r2SCAN predicts that Ga<sub>2</sub>YBa<sub>3</sub>O<sub>8</sub> (C2/m, #12) has an effective DOS N<sub>v</sub> (T = 300 K) of 2.7e+20 cm^-3, an energy offset ΔE to the next same-spin valence band of 0.00 eV and an absolute energy difference between the majority- and minority-spin VBMs of 0.01 eV.

r2SCAN+U gives GdCoO3 (Pnma) an effective DOS N<sub>v</sub> (T = 300 K) of 9.8e+19 cm^-3, an energy offset ΔE to the next same-spin valence band of 0.02 eV and an absolute energy difference between the majority- and minority-spin VBMs of 0.09 eV.

r2SCAN gives AgGdP<sub>4</sub>O<sub>12</sub> (P2<sub>1</sub>/c, #14) an effective DOS N<sub>v</sub> (T = 300 K) of 2.1e+21 cm^-3, an energy offset ΔE to the next same-spin valence band of 0.00 eV and an absolute energy difference between the majority- and minority-spin VBMs of 0.00 eV.